Simulation summary

formula & space group & theory & result \\
\hline
Pb2SSe & Pmm2 & PBEsol & cell volume V 108.2 Å³; number of formula units Z 1 \\
niobium diarsenide (NbAs2) & C2/m & LDA & unit cell volume (12 atoms) 209.5 Å³ \\
CuAgZnIn & F-43m & r²SCAN & unit cell volume (Z = 4) 258.5 Å³ \\
platinum silicide (PtSi) & Fm-3m & PET-MAD-S 1.6 (machine-learned potential) & conventional cell volume 126.2 Å³; number of atoms in the cell 8 \\
ZnHg2Te3 & P3m1 & r²SCAN & conventional cell volume (Z = 1) 198.7 Å³ \\
Co2UP2 & I4/mmm & r²SCAN & cell volume 140.3 Å³; number of formula units Z 2 \\
barium pernitride (BaN2) & C2/c & HSE06 & cell volume V (12 atoms) 221.8 Å³ \\
Zn2Li3NaCl8 & P21/m & r²SCAN+rVV10 & cell volume 586.9 Å³; number of atoms in the cell 28 \\
Cs8O3Br2 & C2/m & r²SCAN+rVV10 & cell volume (26 atoms) 1037 Å³ \\
SnAuCu2 & Pmmn & r²SCAN & volume of the unit cell (Z = 2) 125.7 Å³; volume per atom 15.71 Å³ \\
GaAlO2 & Cc & r²SCAN+D3(BJ)-ATM & unit cell volume 238.2 Å³; number of atoms in the cell 16 \\
YZrP2 & P4/mmm & r²SCAN & cell volume V 81.74 Å³; number of atoms in the cell 4; volume per atom 20.44 Å³ \\